Simulation summary

formula; space group; theory; remark; HSE06 mean altermagnetic band splitting [eV]
Ni2IrO4; Immm; a test of r2SCAN+U's magnetic order (no splitting calculated); not an altermagnet; 0.000